Computed values

formula  symmetry  functional  remark  result
ZrMoS4  Cm  r2SCAN+D3(BJ)-ATM  -  cell volume V (Z = 2) 239.4 Å³
sodium aluminum bromide  I-42m  r2SCAN+rVV10  -  cell volume V 383.5 Å³; number of formula units Z 2
La5B2N6  C2/m  DFT-r2SCAN  -  cell volume V (26 atoms) 405.1 Å³; volume per atom 15.58 Å³
TiNb3MoNi  I4/mmm  DFT-HSE06  -  cell volume V (24 atoms) 383.6 Å³
InN  F-43m  r2SCAN+rVV10  -  cell volume V 123.8 Å³; number of atoms in the cell 8
Mo6GaAs  Pm-3  PET-OMAD-S (machine-learned potential)  -  cell volume V 118.3 Å³; number of formula units Z 1
PtAgC  P-1  DFT-r2SCAN  -  cell volume V 693.6 Å³; number of formula units Z 16
face-centered cubic neodymium  -  DFT-r2SCAN  -  cell volume V 142.0 Å³; number of atoms in the cell 4; volume per atom 35.49 Å³
Sc2SbSe  R-3m  DFT-r2SCAN  -  cell volume V (hexagonal axes) 274.2 Å³; number of formula units Z 3
Na2LiMgB6C6  R3  DFT-r2SCAN  -  cell volume V (hexagonal axes, 48 atoms) 460.3 Å³
HfZrMoTe2  I4mm  r2SCAN+D4  -  cell volume V (Z = 2) 238.2 Å³; volume per atom 23.82 Å³
Cs2ScI5  P4/mmm  DFT-PBEsol  -  cell volume V 381.3 Å³; number of formula units Z 1; volume per atom 47.66 Å³
Cs2NbF6  C2/m  DFT-r2SCAN  -  cell volume V 346.3 Å³; number of atoms in the cell 18
Ca11ZnSb9  Iba2  r2SCAN+rVV10  -  cell volume V (Z = 4) 2425 Å³
tungsten triselenide  Im-3  MACE-MPA-0 (machine-learned potential)  -  cell volume V (Z = 8) 737.1 Å³
KInGa2  Fm-3m  DFT-PBEsol  -  cell volume V 372.1 Å³; number of atoms in the cell 16
lithium aluminum disulfide  I-42d  rVV10  -  cell volume V 318.9 Å³; number of atoms in the cell 16
SrMg2V2O8  R3m  DFT-PBEsol  -  cell volume V (hexagonal axes, 39 atoms) 478.7 Å³; volume per atom 12.27 Å³
CuAu-ordered InGaP2  P-4m2  DFT (LDA)  -  cell volume V 88.94 Å³; number of formula units Z 1
Sr2PbHfO6  Fm-3m  DFT (LDA)  -  cell volume V 566.5 Å³; number of formula units Z 4; volume per atom 14.16 Å³
dwornikite (NiSO4·H2O)  -  r2SCAN+rVV10  -  cell volume V (36 atoms) 333.7 Å³
Cu2Ga5O2N  Cc  DFT-r2SCAN  -  cell volume V 2197 Å³; number of formula units Z 16
LaAuSi2  R-3m  PET-OMAD-S (machine-learned potential)  doubtful: it relaxed to a cell whose proportions differ from the given one's by over 8%  cell volume V (hexagonal axes, Z = 3) 242.6 Å³
K5CuO2Se  P4/mmm  HSEsol  -  cell volume V 237.7 Å³; number of atoms in the cell 9
tetragonal perovskite barium metatitanate  -  DFT (LDA)  -  cell volume V (Z = 1) 61.73 Å³; volume per atom 12.35 Å³
Ta(NH3)3F5  P2_1/c  r2SCAN+rVV10  -  cell volume V 583.9 Å³; number of formula units Z 4
Ti2Ta2S5  R3m  r2SCAN+D4  -  cell volume V (hexagonal axes, 27 atoms) 442.8 Å³
KTa2Nb2O6  P4/mmm  DFT-r2SCAN  -  cell volume V 140.6 Å³; number of formula units Z 1
Be3LaYAs4  P-6m2  DFT-PBEsol  -  cell volume V (9 atoms) 201.6 Å³; volume per atom 22.40 Å³
NbV3Ir4  I4/mmm  PET-OMAD-S (machine-learned potential)  -  cell volume V (16 atoms) 224.4 Å³; volume per atom 14.02 Å³
ZrTiN2  C2/m  DFT-r2SCAN  -  cell volume V 174.5 Å³; number of formula units Z 4
tetragonal bismuth(III) oxychloride  P4/nmm  DFT-r2SCAN  -  cell volume V 115.0 Å³; number of atoms in the cell 6